DFT results

We ran PBE0 on the carbon-tungsten pair (C_{O}–W_{Hf}) in monoclinic hafnium oxide (No. 14) (remark: C_O–W_Hf can rearrange into a lower defect) and found that its E(0/2+) - E_VBM is 2.62 eV, its E(−/0) - E_VBM is 4.59 eV, its E(2−/−) - E_VBM is 5.39 eV and its E(3−/2−) - E_VBM is 5.97 eV.